First-principles data

Task: estimate the r2SCAN meta-GGA result for lanthanum dicarbide (space group Pa-3).
Answer: conventional cell volume 214.6 Å³ and number of formula units Z 4